DFT results

According to r2SCAN+rVV10, Ba6PtS5 (space group C2/m) has a bulk modulus of 46 GPa. According to PET-OMAD-S (machine-learned potential), In6GaP6Sb (space group R3m) has a bulk modulus of 60 GPa. At the r2SCAN level, AgAl12 (space group R-3) shows a bulk modulus of 94 GPa. According to r2SCAN, ordered Hf$_{0.8}$Zr$_{0.2}$N (space group I4/m) has a bulk modulus of 279 GPa. At the PBEsol+U level, Mg$_{2}$CdZnO$_{4}$ (space group P-42m) shows a bulk modulus of 120 GPa. According to r2SCAN, Ni$_{2}$RhPt$_{3}$ (space group P4/mmm) has a bulk modulus of 242 GPa. At the PET-OMat-S (machine-learned potential) level, MoRu$_{2}$Al (space group P4/mmm) shows a bulk modulus of 239 GPa. At the r2SCAN level, BaCu$_{2}$S$_{3}$ (space group Immm) shows a bulk modulus of 70 GPa. At the r2SCAN level, Y$_{2}$MgAl$_{2}$ (space group Cmmm) shows a bulk modulus of 58 GPa. According to r2SCAN, Na3NiH5 (space group Cmcm) has a bulk modulus of 33 GPa. At the r2SCAN level, MoMnRh$_{6}$ (space group P4/mmm) shows a bulk modulus of 255 GPa. At the MACE-MPA-0 (machine-learned potential) level, La4HfZr3Ge4 (space group C2/m) shows a bulk modulus of 56 GPa. According to PBEsol, Li2TiO3 (space group Imm2) has a bulk modulus of 115 GPa. According to r2SCAN, Ca$_{2}$Ni$_{15}$Zn$_{2}$ (space group R-3m) has a bulk modulus of 148 GPa. At the SevenNet-l3i5 (machine-learned potential) level, Fe3PtPdNi7 (space group Pmmm) shows a bulk modulus of 210 GPa. According to r2SCAN, Y$_{3}$GaSi$_{3}$ (space group Imm2) has a bulk modulus of 92 GPa. At the r2SCAN level, SrMgAsF (space group P4/nmm) shows a bulk modulus of 53 GPa. According to r2SCAN, ThNiIn (space group P-62m) has a bulk modulus of 103 GPa. At the r2SCAN level, Y3TaRu4 (space group P4/mmm) shows a bulk modulus of 148 GPa. According to r2SCAN, BiRe2O6 (space group C2/c) has a bulk modulus of 163 GPa. At the r2SCAN+rVV10 level, In2SiCl6 (space group Fm-3m) shows a bulk modulus of 22 GPa. At the PBEsol level, Ga$_{5}$N$_{2}$P$_{2}$Sb (space group R3m) shows a bulk modulus of 84 GPa. At the r2SCAN+rVV10 level, Ag$_{8}$Cd$_{4}$HfSi$_{3}$Te$_{8}$Se$_{8}$ (space group C2) shows a bulk modulus of 43 GPa. According to r2SCAN+U, Ba$_{4}$Mo$_{3}$O$_{10}$ (space group C2/m) has a bulk modulus of 146 GPa. At the r2SCAN+rVV10 level, Na2SiO2(OH)2·4H2O (space group P-1) shows a bulk modulus of 39 GPa. According to r2SCAN, Be$_{5}$O$_{5}$H (space group Cm) has a bulk modulus of 186 GPa. According to PBEsol, Mn$_{5}$Sn (space group Cmmm) has a bulk modulus of 198 GPa. At the r2SCAN level, BaCuAs$_{2}$O$_{7}$ (space group P2$_{1}$/c) shows a bulk modulus of 56 GPa. At the r2SCAN+U level, FeSc2SnO6 (space group P1) shows a bulk modulus of 178 GPa. According to r2SCAN, Y$_{5}$S$_{4}$ (space group R-3m) has a bulk modulus of 84 GPa. At the r2SCAN+rVV10 level, γ-InSe shows a bulk modulus of 28 GPa. In the lab, it shows a bulk modulus of 24 GPa (γ, single crystal, single-crystal XRD). According to r2SCAN, RbOs(BO$_{3}$)$_{2}$ (space group R-3) has a bulk modulus of 62 GPa.